Simulation summary

r²SCAN+U+rVV10 run on MgCo5MnO12 [P1] finished: nearest neighbours (Co–O) = 1.83 Å, nearest neighbours (Mn–O) = 1.86 Å, nearest neighbours (Mg–O) = 2.09 Å
r²SCAN+rVV10 run on Sr2AuAs [Amm2] finished: nearest neighbours (Au–As) = 3.00 Å, nearest neighbours (Sr–As) = 3.19 Å, nearest neighbours (Sr–Au) = 3.19 Å
DFT-r2SCAN run on Hf4SnC2Bi [P-6m2] finished: nearest neighbours (Hf–C) = 2.28 Å, nearest neighbours (Hf–Sn) = 3.07 Å, nearest neighbours (Hf–Bi) = 3.09 Å
DFT-r2SCAN run on Hf2CoB2 [Cmmm] finished: nearest neighbours (B–B) = 1.81 Å, nearest neighbours (Co–B) = 2.47 Å, nearest neighbours (Hf–B) = 2.48 Å
r²SCAN+rVV10 run on TlNpCl5 [C2/c] finished: nearest neighbours (Np–Cl) = 2.54 Å, nearest neighbours (Tl–Cl) = 3.18 Å
r²SCAN+rVV10 run on C18H16N2S3 [C2/c] finished: nearest neighbours (C–H) = 1.08 Å, nearest neighbours (C–N) = 1.30 Å, nearest neighbours (C–C) = 1.39 Å, nearest neighbours (C–S) = 1.73 Å
DFT-r2SCAN run on NaSr4F10 [C2/m] finished: nearest neighbours (F–F) = 1.98 Å, nearest neighbours (Na–F) = 2.26 Å, nearest neighbours (Sr–F) = 2.49 Å
DFT-r2SCAN run on YFeSi2 [P21/m] finished: nearest neighbours (Fe–Si) = 2.23 Å, nearest neighbours (Y–Si) = 2.88 Å